{"formula": "Cu4Zn2SnGeSeS3Te4", "sg": "Cm", "xc": "r²SCAN", "mean bond length at the Sn site for 4-fold coordination [angstrom]": 2.634, "mean bond length at the Ge site for 4-fold coordination [angstrom]": 2.483}